| crystal | symmetry | case | functional | remark | result |
|---|---|---|---|---|---|
| BiInS3 | P21/m | Sn on Bi's site | r²SCAN+rVV10 with HSE06 band edges | further charges may be stable | (+1/−1) transition level above the valence band 1.14 eV; (+1/−1) transition level below the conduction band 0.82 eV |
| amorphous La₁₈.₁₈Si₁₈.₁₈O₆₃.₆₄ (at.%) | - | hafnium at the lanthanum position, mean over sites | HSE | this method failed its lab check; a learned potential made the glass | (+1/0) donor level above the valence band 4.86 eV; (+1/0) donor level below the conduction band 0.97 eV; (0/−1) acceptor level above the valence band 4.33 eV; (0/−1) acceptor level below the conduction band 1.50 eV; (+1/−1) transition level above the valence band 4.60 eV; (+1/−1) transition level below the conduction band 1.24 eV |
| KNaTe | Pnma | tellurium self-interstitial | DD-RSH-CAM | - | (+2/+1) double donor level above the valence band 0.57 eV; (+2/+1) double donor level below the conduction band 3.23 eV; (+1/0) donor level above the valence band 0.72 eV; (+1/0) donor level below the conduction band 3.08 eV; (0/−2) transition level above the valence band 3.17 eV; (0/−2) transition level below the conduction band 0.63 eV |
| CsPrS2 | R-3m | S vacancy | r²SCAN+rVV10 with HSE06 band edges | further charges may be stable; 4f levels left out | (+2/+1) double donor level above the valence band 1.98 eV; (+2/+1) double donor level below the conduction band 1.03 eV |
| CaAl2O4 | P21/c | interstitial Al | HSE | - | (+3/+1) transition level above the valence band 4.62 eV; (+3/+1) transition level below the conduction band 1.64 eV |
| CaGeO3 | P-1 | O vacancy, site 2i at 0.36 0.88 0.62 | r²SCAN with HSE06 band edges | further charges may be stable | (+2/0) transition level above the valence band 2.19 eV; (+2/0) transition level below the conduction band 3.04 eV |
| alpha-P3N5 | C2/c | O on N's site, site 8f at 0.13 0.36 0.19 | HSE | - | (+1/−1) transition level above the valence band 3.17 eV; (+1/−1) transition level below the conduction band 1.89 eV |
| RbIn₅S₈ | C2/m | indium vacancy defect, site 4i at 0.15 0 0.42 | HSE | further charges may be stable | (+3/+1) transition level above the valence band 0.92 eV; (+3/+1) transition level below the conduction band 1.42 eV; (+1/−3) transition level above the valence band 1.51 eV; (+1/−3) transition level below the conduction band 0.82 eV |
| Ag₂MgSiS₄ | I4̄ | nitrogen at the sulfur position | r²SCAN with HSE06 band edges | further charges may be stable | (0/−1) acceptor level above the valence band 0.81 eV; (0/−1) acceptor level below the conduction band 2.12 eV |
| stannite-type silver zinc tin sulfide | - | nitrogen at the sulfur position | r²SCAN with HSE06 band edges | - | (0/−1) acceptor level above the valence band 0.84 eV; (0/−1) acceptor level below the conduction band 0.50 eV |
| Ba₂Zr₇O₁₆ | R3̄ | barium vacancy defect | r²SCAN with HSE06 band edges | - | (+1/0) donor level above the valence band 1.38 eV; (+1/0) donor level below the conduction band 4.05 eV; (0/−2) transition level above the valence band 1.40 eV; (0/−2) transition level below the conduction band 4.03 eV |
| Ag₁₀Si₄O₁₃ | P1̄ | aluminum at the silicon position, site 2i at 0.22 0.58 0.75 | HSE | further charges may be stable | (0/−1) acceptor level above the valence band 0.49 eV; (0/−1) acceptor level below the conduction band 1.14 eV |
| m-zirconia | - | complex of magnesium at the zirconium position and yttrium at the zirconium position | r²SCAN | - | (0/−1) acceptor level above the valence band 0.45 eV; (−1/−3) transition level above the valence band 0.80 eV |
| chalcopyrite MgSiAs2 | I-42d | Si vacancy | HSE | - | (+2/+1) double donor level above the valence band 0.53 eV; (+2/+1) double donor level below the conduction band 1.28 eV; (+1/0) donor level above the valence band 0.62 eV; (+1/0) donor level below the conduction band 1.19 eV |
| Ni₂Sc₂O₇ | Fd3̄m | oxygen vacancy defect, site 48f at 0.34 0.12 0.12 | HSE | - | (+2/0) transition level above the valence band 0.57 eV; (+2/0) transition level below the conduction band 1.44 eV |
| AgCu₂PS₄ | I4̄2m | strontium at the silver position | r²SCAN with HSE06 band edges | - | (+1/−1) transition level above the valence band 1.92 eV; (+1/−1) transition level below the conduction band 0.62 eV |
| Cd₃SeS₂ | Fdd2 | hydrogen at an interstitial site | HSE | - | (+1/0) donor level above the valence band 1.87 eV; (+1/0) donor level below the conduction band 0.02 eV |
| Hf7TiO16 | P1 | interstitial O | HSE | further charges may be stable | (+1/0) donor level above the valence band 1.17 eV; (+1/0) donor level below the conduction band 3.58 eV; (0/−2) transition level above the valence band 2.04 eV; (0/−2) transition level below the conduction band 2.70 eV |
| Te | R-3 | As on Te's site | r²SCAN+rVV10 with HSE06 band edges | further charges may be stable | (+1/−1) transition level above the valence band 0.01 eV; (+1/−1) transition level below the conduction band 0.89 eV |
| BiO(IO₃) (bismuth oxyiodate) | Pca2₁ | bismuth vacancy defect | HSE | further charges may be stable | (+2/+1) double donor level above the valence band 0.45 eV; (+2/+1) double donor level below the conduction band 3.10 eV; (+1/−3) transition level above the valence band 1.28 eV; (+1/−3) transition level below the conduction band 2.27 eV |
| baghdadite (Ca₃ZrSi₂O₉) | - | nitrogen at the oxygen position, site 4e at 0.38 0.61 0.73 | HSE | - | (+1/0) donor level above the valence band 0.93 eV; (+1/0) donor level below the conduction band 5.40 eV; (0/−1) acceptor level above the valence band 2.13 eV; (0/−1) acceptor level below the conduction band 4.21 eV |
| SrMg2Bi2 | P-3m1 | C on Bi's site | r²SCAN+rVV10 with HSE06 band edges | - | (0/−1) acceptor level above the valence band 0.02 eV; (0/−1) acceptor level below the conduction band 1.10 eV |
| SrHfO3 | Pnma | Sr vacancy | HSE | - | (+2/+1) double donor level above the valence band 0.75 eV; (+2/+1) double donor level below the conduction band 5.10 eV |
| Ba₁₀Bi₇Sb₃O₃₀ | P1̄ | hydrogen at an interstitial site | r²SCAN with HSE06 band edges | further charges may be stable | (+1/−1) transition level above the valence band 0.98 eV; (+1/−1) transition level below the conduction band 0.47 eV |
| Ba₃Zr₂O₇ | I4/mmm | oxygen self-interstitial | HSE | - | (0/−2) transition level above the valence band 2.56 eV; (0/−2) transition level below the conduction band 2.12 eV |
| Al4SnO7 | Pmn21 | Cl on O's site, site 4b at 0.15 0.2 0.66 | r²SCAN with HSE06 band edges | further charges may be stable | (+1/0) donor level above the valence band 3.77 eV; (+1/0) donor level below the conduction band 0.90 eV |
| Ga4TiO8 | C2/m | Si on Ga's site, site 4i at 0.46 0 0.29 | r²SCAN with HSE06 band edges | further charges may be stable | (+1/0) donor level above the valence band 3.48 eV; (+1/0) donor level below the conduction band 0.78 eV |
| AlN (aluminum nitride) | - | complex of germanium at the aluminum position and germanium at the aluminum position | HSE | the host may rearrange around Ge_Al–Ge_Al(-2) | (0/−2) transition level above the valence band 5.08 eV; (0/−2) transition level below the conduction band 0.52 eV |
| bixbyite indium oxide | Ia3̄ | complex of gallium at the indium position and zinc at the indium position | PBE0 | the host may rearrange around Ga_In–Zn_In(+1) | (+1/0) donor level above the valence band 0.90 eV |
| brannerite-type ZnV2O6 | C2/m | F on O's site, site 4i at 0.35 0 0.89 | HSE | - | (+1/0) donor level above the valence band 2.02 eV; (+1/0) donor level below the conduction band 1.96 eV |
| Ti3GeO8 | C222 | Ge vacancy | r²SCAN with HSE06 band edges | further charges may be stable | (+2/+1) double donor level above the valence band 0.60 eV; (+2/+1) double donor level below the conduction band 3.36 eV; (+1/0) donor level above the valence band 1.02 eV; (+1/0) donor level below the conduction band 2.94 eV; (0/−4) transition level above the valence band 1.68 eV; (0/−4) transition level below the conduction band 2.28 eV |
| M-LiTa₃O₈ | - | oxygen vacancy defect, site 8f at 0.15 0.05 0.06 | r²SCAN with HSE06 band edges | further charges may be stable | (+2/+1) double donor level above the valence band 3.83 eV; (+2/+1) double donor level below the conduction band 1.11 eV; (+1/0) donor level above the valence band 3.96 eV; (+1/0) donor level below the conduction band 0.98 eV |